First-principles data

We ran r2SCAN+rVV10 with HSE06 band edges on CaTiO3 (001) [Pnma] on top of GaAs (110) [F-43m] and found that its barrier height for holes going from CaTiO3 to GaAs is -3.66 eV and its barrier height for electrons going from GaAs to CaTiO3 is -1.04 eV.
When Al2 Co2 Ni1 Ru1 (P3m1, trigonal) is calculated with PBEsol+DMFT, the largest lasting magnetic moment of any d shell in the paramagnetic regime is 0.372 μB, the maximum instantaneous local moment of a d shell is 1.444 μB and the quasiparticle mass renormalization is 1.638.
We ran r2SCAN on GdRu2 (P63/mmc) and found that its real part of the dielectric constant at a wavelength of 633 nm is -3.2 and its imaginary dielectric function ε_2(633 nm) is 32.
We ran r2SCAN with HSE06 band edges on Sn on Ga2AsSb(001) (remark: this method failed a lab check: a barrier's change between two contacts on one III–V crystal; this method failed a lab check: a barrier's change between two nitrides or other such compounds on Si or Ge) and found that its n-type Schottky barrier height is 0.124 eV and its p-type Schottky barrier height is 0.287 eV.